DFT results

compound & space group & system & method & bulk modulus [GPa] \\
\hline
BaSr$_{3}$Au & Pm$\bar{3}$m, #221 & - & DFT-r2SCAN & 19 \\
NbNiRuGa & I$\bar{4}$m2, #119 & - & DFT-r2SCAN & 221 \\
Mn$_{2}$SnSe$_{4}$ & I$\bar{4}$2m, #121 & using the Mn$_{2}$GeSe$_{4}$ cell parameters & DFT-PBEsol & 36 \\
LaPd$_{3}$Au$_{2}$ & P6/mmm, #191 & - & PET-OMat-S (machine-learned potential) & 119 \\
AlWO$_{4}$ & C2/m, #12 & - & DFT-r2SCAN & 266 \\
Sc$_{4}$GaS$_{2}$ & Cmcm, #63 & - & DFT-r2SCAN & 90 \\
tetragonal AuFe$_2$MnN & P4/mmm & - & DFT-r2SCAN & 185 \\
K$_{2}$Cu$_{3}$S$_{2}$Br & R$\bar{3}$m, #166 & - & r2SCAN+rVV10 & 19 \\